| Crystal | Symmetry | Functional | Remark | Result |
|---|---|---|---|---|
| trigonal BaMg2PbH2 | P-3m1 | r2SCAN meta-GGA | - | M_tot per f.u. 0.00 μ_B |
| triclinic Fe2B2O5 (iron pyroborate) | P-1 | DFT (PBE) | in its own antiferromagnetic order | M_tot 0.00 μB per formula unit |
| MnTi2O6 | P42/mnm | r2SCAN+U | - | net moment 0.00 μB/formula unit |
| monoclinic K2SrZn2O4 | C2/m | r2SCAN meta-GGA | - | total spin moment 0.00 μB/formula unit |
| tetragonal Eu2SeS | P4/mmm | DFT (PBEsol) | another spin order may be lower | total magnetic moment 13.86 μB/formula unit |
| hexagonal LuAgGe | P-62m | r2SCAN meta-GGA | - | magnetic moment 0.00 μB/formula unit |
| rhombohedral Cu3NbTe3S | R3m | r2SCAN+rVV10 | - | magnetic moment 0.00 μB/formula unit |
| rhombohedral Ge2SeS | R-3m | HSE06 hybrid DFT | - | total magnetic moment per formula unit 0.00 μB |
| hexagonal Ho3Mn6Fe7B2 | P6/mmm | r2SCAN meta-GGA | 4f moments left out; the magnetic order is undecided | total magnetic moment per formula unit 34.78 μB |
| Mn2VSe6 | C2/m | r2SCAN+rVV10 | - | net magnetic moment 7.15 μB/formula unit |
| Pb2TiTcO6 | Imma | r2SCAN meta-GGA | - | magnetic moment per formula unit 2.04 μB |
| hexagonal Zr2NS | P6_3/mmc | r2SCAN meta-GGA | - | magnetic moment 0.00 μB/formula unit |